Computed values

When 57Fe Mössbauer spectroscopy of FeSn<sub>3</sub>Te in Pm-3m is calculated with r2SCAN+rVV10, the isomer shift against α-iron (Fe) is 0.22 mm/s and the quadrupole splitting (Fe) is 0.00 mm/s.